Simulation summary

Compound	Space group	Theory	Remark	Result
Y2TeI2	R-3m, no. 166	r²SCAN+rVV10	-	unit cell volume (hexagonal axes, 15 atoms) 512.2 Å³
SnSi	Cm	HSE06 hybrid DFT	-	unit cell volume (12 atoms) 322.4 Å³
K2SiH6	Fm-3m, no. 225	DFT (PBE)	-	unit cell volume (36 atoms) 486.7 Å³; volume per atom 13.52 Å³
monoclinic CoSb2	P21/c	MACE-MPA-0 (machine-learned potential)	-	unit cell volume (12 atoms) 246.2 Å³
TiMoCo8Al2	P3m1, no. 156	r2SCAN meta-GGA	doubtful	unit cell volume (12 atoms) 146.4 Å³; volume per atom 12.20 Å³
SrZnO2	R-3m	HSE06 hybrid DFT	-	unit cell volume (hexagonal axes) 228.5 Å³; number of atoms in the cell 12
BeS3	I-43m, no. 217	HSE06 hybrid DFT	-	unit cell volume (48 atoms) 985.0 Å³
VRh2Ir	P4/mmm	PET-OMAD-S (machine-learned potential)	-	unit cell volume 53.42 Å³; number of formula units Z 1
SrCaNd2Ga2O8	P21, no. 4	rev-vdW-DF2	-	unit cell volume 363.7 Å³; number of formula units Z 2; volume per atom 12.99 Å³
Au4S4IBr3	P1	rVV10	-	unit cell volume 319.3 Å³; number of formula units Z 1
Mg2Ga4Al	I4/mmm, no. 139	r2SCAN meta-GGA	-	unit cell volume 523.6 Å³; number of atoms in the cell 28
Na2RuNbO6	Imma, no. 74	r2SCAN meta-GGA	-	unit cell volume (40 atoms) 539.2 Å³; volume per atom 13.48 Å³
CaLa2Au	R-3m, no. 166	DFT (PBEsol)	-	unit cell volume (hexagonal axes, Z = 3) 413.1 Å³
Nd2O2S	P-3m1, no. 164	r2SCAN meta-GGA	-	unit cell volume (Z = 1) 93.40 Å³; volume per atom 18.68 Å³
CsTlTiO3	P21, no. 4	HSEsol	-	unit cell volume 240.2 Å³; number of formula units Z 2
IrGa2O6	Pnnm, no. 58	DFT (PBEsol)	-	unit cell volume (18 atoms) 194.2 Å³
HfCu6Si2	P4/mmm, no. 123	r2SCAN meta-GGA	-	unit cell volume 116.3 Å³; number of atoms in the cell 9
Br2Cl3F3	Cm, no. 8	PET-MAD-S 1.6+D3(BJ) (machine-learned potential)	-	unit cell volume 334.0 Å³; number of formula units Z 2
HgSbS3	Cmc21, no. 36	HSE06+D3(BJ)	-	unit cell volume (20 atoms) 447.4 Å³
Sc3InSi4O14	C2, no. 5	DFT (PBEsol)	-	unit cell volume (44 atoms) 512.6 Å³
TiAlC2	P4/mmm, no. 123	DFT (PBEsol)	-	unit cell volume 39.29 Å³; number of formula units Z 1
CsIr2O6	Fd-3m, no. 227	r2SCAN meta-GGA	-	unit cell volume (Z = 8) 1038 Å³; volume per atom 14.42 Å³
ordered SnS0.5Te0.25Se0.25	Pm, no. 6	DFT-LDA	-	unit cell volume (8 atoms) 205.8 Å³
FeRhCoSi	F-43m, no. 216	r2SCAN meta-GGA	-	unit cell volume (Z = 4) 194.6 Å³